WC predicts that AgCo [P4/mmm] has a unit cell volume (2 atoms) of 27.60 Å³.

PBEsol predicts that Co2P [Fm-3m] has a unit-cell volume (12 atoms) of 132.3 Å³.

LDA gives GeC₃ [P-4m2] a volume of the unit cell of 33.97 Å³ and a number of formula units Z of 1.

r2SCAN gives Ba(OH)Cl·H₂O [P2₁/m] a cell volume V of 201.2 Å³, a number of atoms in the cell of 14 and a volume per atom of 14.37 Å³.

r²SCAN+U gives Sc₂V₂O₇ [Fd-3m] a volume of the conventional unit cell (88 atoms) of 910.8 Å³.

PBE gives AlSb [F-43m] a unit cell volume of 240.5 Å³, a number of formula units Z of 4 and a volume per atom of 30.06 Å³.

PBEsol gives MoPt₄ [I4/m] a unit cell volume of 149.4 Å³ and a number of atoms in the cell of 10.

rev-vdW-DF2 predicts that C15 MgZn₂ has a unit-cell volume (24 atoms) of 387.5 Å³.

r2SCAN predicts that WMo₆Re₂C₉ [P-62m] has a cell volume V (18 atoms) of 184.3 Å³.

r2SCAN gives Er₅Pt₄ [R-3m] a unit cell volume (hexagonal axes, Z = 3) of 599.1 Å³.

EAM (force field) gives NiCu₃ [R-3m] a unit-cell volume (hexagonal axes, 12 atoms) of 139.1 Å³ and a volume per atom of 11.60 Å³.

r²SCAN+D3(BJ) gives Tl₄Ga₄SSe₇ [P3m1] a unit-cell volume (16 atoms) of 434.9 Å³.

r2SCAN predicts that KC₄O₂F₂ [P2/c] has a volume of the unit cell of 510.5 Å³ and a number of formula units Z of 4.

r2SCAN predicts that K [Im-3m] has a volume of the unit cell of 152.8 Å³ and a number of atoms in the cell of 2.

LDA predicts that CsCaHClF [Pmmm] has a unit cell volume (Z = 1) of 111.2 Å³ and a volume per atom of 22.25 Å³.

r2SCAN gives Ho₂InSe [P4/nmm] a unit cell volume (8 atoms) of 208.2 Å³ and a volume per atom of 26.02 Å³.

r2SCAN gives Al₃In₂As₂Sb₃ [Cm] a cell volume V of 578.7 Å³ and a number of formula units Z of 2.

PET-OMAD-S (machine-learned potential) gives ScAlN2 [Pmc21] a cell volume of 92.50 Å³, a number of atoms in the cell of 8 and a volume per atom of 11.56 Å³.

PBEsol predicts that HgZn₃Se₄ [R3m] has a volume of the conventional unit cell (hexagonal axes, 24 atoms) of 572.7 Å³.

HSEsol gives IrCu₄Al₂ [R-3m] a cell volume V (hexagonal axes) of 271.2 Å³, a number of atoms in the cell of 21 and a volume per atom of 12.91 Å³.

vdW-DF2 predicts that CrIr₃ [Pm-3m] has a cell volume V of 60.20 Å³ and a number of atoms in the cell of 4.

vdW-DF predicts that FeCoNi₂ [Pmm2] has a volume of the conventional unit cell of 139.7 Å³ and a number of atoms in the cell of 12.

r2SCAN gives MgPd₄Ag₄ [I4/mmm] a volume of the conventional unit cell of 288.5 Å³, a number of formula units Z of 2 and a volume per atom of 16.03 Å³.

rev-vdW-DF2 gives alpha-GeTe a volume of the unit cell (hexagonal axes, 6 atoms) of 165.5 Å³ and a volume per atom of 27.58 Å³.

r2SCAN gives CaMnO₂ [Fd-3m] a unit-cell volume of 778.9 Å³, a number of atoms in the cell of 64 and a volume per atom of 12.17 Å³.

PBEsol predicts that SnS [P-6m2] has a unit-cell volume of 46.57 Å³ and a number of formula units Z of 1.

PBE+D3(BJ) gives SnSSe [P6₃mc] a unit cell volume of 137.3 Å³ and a number of atoms in the cell of 6.

PBEsol predicts that Ta₂Nb₃N₅ [P-6m2] has a unit cell volume of 106.5 Å³ and a number of atoms in the cell of 10.

r2SCAN predicts that RePO₅ [C2/c] has a unit cell volume of 819.3 Å³ and a number of formula units Z of 8.

PBEsol predicts that HfN [P6₃/mmc] has a conventional cell volume (4 atoms) of 45.84 Å³.

r²SCAN+U gives Ni₄FeO₅ [I4/m] a volume of the conventional unit cell (20 atoms) of 187.2 Å³.

PET-OMat-S (machine-learned potential) gives V₃Mo₃RhGa [R3] a unit cell volume (hexagonal axes) of 348.2 Å³ and a number of atoms in the cell of 24.